Calculated properties

According to r2SCAN + SOC, Bi2MgS4 in C2/m has an intrinsic S at T = 900 K (DOS scattering model) of -488 μV K⁻¹.

At the HSE06 + SOC level, AgBaSe3Y in Cmcm shows an intrinsic S at T = 900 K (DOS scattering model) of -267 μV K⁻¹.

According to r2SCAN + SOC, AgScSn in P-62m (remark: The undoped crystal's own electrons and holes change the coefficient by 10 μV/K or more up to 10²¹ per cm³ at 300 K, up to 10²¹ at 600 K and up to 10²¹ at 900 K, and the second set's often at heavier doping and lower temperature too. Those values, of which some even have their sign reversed, hang on the overlap, and on giving electrons and holes the same relaxation time. r2SCAN can close a real gap. HSE06 gives these bands no gap) has an intrinsic S at room temperature (DOS scattering model) of -9 μV K⁻¹, an intrinsic S at T = 600 K (DOS scattering model) of -5 μV K⁻¹ and an intrinsic S at T = 900 K (DOS scattering model) of 8 μV K⁻¹.

According to r2SCAN + SOC, AsIrSb in P21/c (remark: The undoped crystal's own electrons and holes change the coefficient by 10 μV/K or more up to 10¹⁸ per cm³ at 900 K, and the second set's often at heavier doping and lower temperature too. Those values hang on the gap, and on giving electrons and holes the same relaxation time. r2SCAN usually makes a gap too narrow. HSE06 gives these bands a gap of 1.22 eV) has an intrinsic S at T = 600 K (DOS scattering model) of -174 μV K⁻¹ and an intrinsic S at T = 900 K (DOS scattering model) of 17 μV K⁻¹.

According to r2SCAN + SOC, rocksalt scandium monoarsenide in Fm-3m (remark: The undoped crystal's own electrons and holes change the coefficient by 10 μV/K or more up to 10²¹ per cm³ at 300 K, up to 10²¹ at 600 K and up to 10²¹ at 900 K, and the second set's often at heavier doping and lower temperature too. Those values, of which some even have their sign reversed, hang on the overlap, and on giving electrons and holes the same relaxation time. r2SCAN can close a real gap. HSE06 gives these bands no gap) has an intrinsic S at room temperature (DOS scattering model) of -1 μV K⁻¹, an intrinsic S at T = 600 K (DOS scattering model) of -2 μV K⁻¹ and an intrinsic S at T = 900 K (DOS scattering model) of -3 μV K⁻¹.

According to r2SCAN + SOC, O6PdPt2Sr in Cmmm (remark: The undoped crystal's own electrons and holes change the coefficient by 10 μV/K or more up to 10¹⁸ per cm³ at 300 K, up to 10²⁰ at 600 K and up to 10²⁰ at 900 K, and the second set's often at heavier doping and lower temperature too. Those values hang on the gap, and on giving electrons and holes the same relaxation time. r2SCAN usually makes a gap too narrow. HSE06 gives these bands a gap of 1.67 eV) has an intrinsic S at room temperature (DOS scattering model) of -319 μV K⁻¹, an intrinsic S at T = 600 K (DOS scattering model) of -200 μV K⁻¹ and an intrinsic S at T = 900 K (DOS scattering model) of -149 μV K⁻¹.

According to hybrid DFT (HSE06), AsNdPd in P63/mmc has an intrinsic S at room temperature (DOS scattering model) of 112 μV K⁻¹, an intrinsic S at T = 600 K (DOS scattering model) of 110 μV K⁻¹ and an intrinsic S at T = 900 K (DOS scattering model) of 87 μV K⁻¹.

According to r2SCAN + SOC, Bi2GeTe4 in R-3m (remark: The undoped crystal's own electrons and holes change the coefficient by 10 μV/K or more up to 10¹⁹ per cm³ at 300 K, up to 10²⁰ at 600 K and up to 10²⁰ at 900 K, and the second set's often at heavier doping and lower temperature too. Those values hang on the gap, and on giving electrons and holes the same relaxation time. r2SCAN usually makes a gap too narrow. HSE06 gives these bands a gap of 0.07 eV) has an intrinsic S at T = 600 K (DOS scattering model) of -41 μV K⁻¹ and an intrinsic S at T = 900 K (DOS scattering model) of -32 μV K⁻¹.

According to HSE06 + SOC, AuPSi in R3m has an intrinsic S at T = 900 K (DOS scattering model) of -716 μV K⁻¹.

At the HSE06 + SOC level, BaMg5Sb4 in P-3m1 shows an intrinsic S at T = 600 K (DOS scattering model) of 192 μV K⁻¹.

At the HSE06 + SOC level, W3MoSe4S4 in P3m1 shows an intrinsic S at T = 600 K (DOS scattering model) of 163 μV K⁻¹ and an intrinsic S at T = 900 K (DOS scattering model) of 58 μV K⁻¹.

According to r2SCAN + SOC, Cu2SnSe2S in Cmc21 (remark: The undoped crystal's own electrons and holes change the coefficient by 10 μV/K or more up to 10¹⁹ per cm³ at 300 K, up to 10²⁰ at 600 K and up to 10²⁰ at 900 K, and the second set's often at heavier doping and lower temperature too. Those values, of which some even have their sign reversed, hang on the gap, and on giving electrons and holes the same relaxation time. r2SCAN usually makes a gap too narrow. HSE06 gives these bands a gap of 0.43 eV) has an intrinsic S at room temperature (DOS scattering model) of -83 μV K⁻¹, an intrinsic S at T = 600 K (DOS scattering model) of -55 μV K⁻¹ and an intrinsic S at T = 900 K (DOS scattering model) of -42 μV K⁻¹.

At the r2SCAN + SOC level, AsInS3 in Cmc21 (remark: The undoped crystal's own electrons and holes change the coefficient by 10 μV/K or more up to 10¹⁸ per cm³ at 900 K, and the second set's often at heavier doping and lower temperature too. Those values hang on the gap, and on giving electrons and holes the same relaxation time. r2SCAN usually makes a gap too narrow. HSE06 gives these bands a gap of 1.48 eV) shows an intrinsic S at T = 600 K (DOS scattering model) of -794 μV K⁻¹ and an intrinsic S at T = 900 K (DOS scattering model) of -532 μV K⁻¹.